Task: estimate the r²SCAN+U result for LiPuO2 (P21/c).
Answer: magnetic moment per atom 0.0 μ_B/atom

Q: What does vdW-DF-cx give for Bi8Te3 (R-3m)?
A: The magnetic moment per atom is 0.0 μ_B/atom.

Task: estimate the r²SCAN result for WTa3K2O12 (R-3m).
Answer: magnetic moment per atom 0.1 μ_B/atom

Q: What does r²SCAN give for Mg2Sr6N (Fm-3m)?
A: The magnetic moment per atom is 0.1 μ_B/atom.

Q: What does r²SCAN give for Al2W3V3 (Pmm2)?
A: The magnetic moment per atom is 0.1 μ_B/atom.

Q: What does rVV10 give for HfV3S3Se5 (Pm)?
A: The magnetic moment per atom is 0.3 μ_B/atom.

Task: estimate the r²SCAN result for ZnRuNiTa (F-43m).
Answer: magnetic moment per atom 0.1 μ_B/atom

Task: estimate the r²SCAN result for VAlY3S7 (P63).
Answer: magnetic moment per atom 0.0 μ_B/atom

Q: What does r²SCAN+U give for V2Nb2ZrO6 (Cmcm)?
A: The magnetic moment per atom is 0.0 μ_B/atom.

Task: estimate the r²SCAN+U result for Na2PuO3 (C2/c).
Answer: magnetic moment per atom 0.0 μ_B/atom

Task: estimate the r²SCAN result for IrLi6NaO6 (C2/m).
Answer: magnetic moment per atom 0.0 μ_B/atom

Q: What does r²SCAN+rVV10 give for AlCu5O3S (P-3m1)?
A: The magnetic moment per atom is 0.0 μ_B/atom.

Q: What does r²SCAN+rVV10 give for VSe4At (C2/c)?
A: The magnetic moment per atom is 0.0 μ_B/atom.

Q: What does GGA-PBEsol give for Cu2Cr3TaS8 (R-3m) (remark: not the ground state)?
A: The magnetic moment per atom is 0.6 μ_B/atom.

Task: estimate the r²SCAN+U result for Ti2ZrO5 (C2/c).
Answer: magnetic moment per atom 0.0 μ_B/atom

Q: What does HSE06+D3 give for Be5LiNOF12 (P1)?
A: The magnetic moment per atom is 0.0 μ_B/atom.